Computed values

compound; space group; method; remark; result
Hf2CoP; P21/m, no. 11; DFT (PBEsol); -; "volume of the conventional unit cell (8 atoms) 125.6 Å³; volume per atom 15.70 Å³"
EuMg2N2; P-3m1; DFT (r2SCAN); -; "volume of the conventional unit cell 69.40 Å³; number of atoms in the cell 5"
In4GaP4Sb; Imm2, no. 44; DFT (r2SCAN); -; "cell volume 525.3 Å³; number of formula units Z 2"
HfCo3Al2; P-3m1, no. 164; DFT (r2SCAN); -; unit-cell volume (Z = 2) 155.5 Å³
Cs2Zr3O7; P-421m, no. 113; r2SCAN+rVV10; -; "cell volume 538.8 Å³; number of atoms in the cell 24"
CsBiSnSe4; P21/m, no. 11; r2SCAN+rVV10; -; "conventional cell volume 469.1 Å³; number of formula units Z 2"
KCd2InSe4; I-42m, no. 121; r2SCAN+D3(BJ)-ATM; doubtful: it relaxed to a cell whose proportions differ from the given one's by over 8%; "cell volume V 472.7 Å³; number of formula units Z 2"
Sr2HfZr2O8; C2/m, no. 12; MACE-MPA-0 (machine-learned potential); -; "unit-cell volume (26 atoms) 409.1 Å³; volume per atom 15.73 Å³"